Computed values

Compound	Symmetry	Theory	Result
ScTcN$_2$	Pnma	DFT-r2SCAN	cell volume V (Z = 4) 166.6 Å³; volume per atom 10.41 Å³
FeCo$_5$Al$_6$	Cmmm	EAM (force field)	unit cell volume (24 atoms) 314.6 Å³; volume per atom 13.11 Å³
Zr$_2$Ti$_2$Si$_3$Ge	Pm	PET-OMat-S (machine-learned potential)	unit cell volume 134.1 Å³; number of formula units Z 1
Ba2FeO2F2	I4/mmm	PET-OMat-S (machine-learned potential)	cell volume V (Z = 2) 252.4 Å³
Ba2LuCu3O6	P4/mmm	DFT-r2SCAN	unit cell volume 174.1 Å³; number of atoms in the cell 12
Y$_2$AgCd	P4/mmm	mBEEF	conventional cell volume 100.5 Å³; number of formula units Z 1
argutite (GeO$_2$)	-	MS2	volume of the conventional unit cell (6 atoms) 55.56 Å³
La2YSc	R3m	SevenNet-0 (machine-learned potential)	cell volume V (hexagonal axes, Z = 3) 396.1 Å³; volume per atom 33.01 Å³
Mn$_3$B$_4$	Immm	optB86b-vdW	conventional cell volume (14 atoms) 110.5 Å³
MnSnO4	Cmmm	PET-OMat-S (machine-learned potential)	cell volume (Z = 2) 134.2 Å³
AsSb$_3$STe$_5$	R3m	r2SCAN+rVV10	conventional cell volume (hexagonal axes) 900.2 Å³; number of formula units Z 3; volume per atom 30.01 Å³
FeZn3C4	Immm	DFT-PBEsol	unit cell volume (16 atoms) 156.8 Å³; volume per atom 9.802 Å³
ordered Cd$_2$Se$_{0.5}$S$_{0.5}$Po	I$\bar{4}$	rSCAN	cell volume V 517.6 Å³; number of atoms in the cell 16
RbK2ScCl6	R-3	DFT (LDA)	volume of the conventional unit cell (hexagonal axes) 875.2 Å³; number of atoms in the cell 30
TlMo2O2Cl7	Pmmn	r2SCAN+U+rVV10	unit cell volume (Z = 2) 578.2 Å³
CaCdBi	I4/mmm	PET-OMAD-S (machine-learned potential)	unit cell volume 328.3 Å³; number of atoms in the cell 12
Nb2VC3	P-3m1	WC	unit cell volume 61.89 Å³; number of formula units Z 1
ordered Ba$_2$GeSe$_{0.5}$S$_{3.5}$	P1	MACE-MPA-0+D3(BJ) (machine-learned potential)	cell volume V 386.9 Å³; number of atoms in the cell 14
CoP	I4$_1$md	DFT (LDA)	unit-cell volume (Z = 4) 90.23 Å³
In$_3$GaP$_4$	I$\bar{4}$3m	PET-MAD-S 1.6 (machine-learned potential)	volume of the unit cell 314.9 Å³; number of formula units Z 2
CoCuAl2	Fm-3m	WC	volume of the unit cell (Z = 4) 192.4 Å³; volume per atom 12.02 Å³
MgTi$_4$S$_8$	R$\bar{3}$m	DFT-r2SCAN	unit cell volume (hexagonal axes) 751.1 Å³; number of formula units Z 3
Sn$_3$Ge$_3$Se$_5$Te	P4mm	PET-OMat-S (machine-learned potential)	cell volume 319.3 Å³; number of atoms in the cell 12
Mg$_3$Ti$_5$C$_2$O$_4$	R3m	DFT-r2SCAN	unit cell volume (hexagonal axes, 42 atoms) 459.1 Å³; volume per atom 10.93 Å³